When Ti₃Pd₄Sb₄ [P4̄3m, #215] is calculated with DFT-PBE, the unit-cell volume is 237.7 Å³, the number of formula units Z is 1 and the volume per atom is 21.61 Å³.

When V₃MoN₂ [P3m1, #156] is calculated with DFT-HSE06, the unit-cell volume is 64.13 Å³ and the number of formula units Z is 1.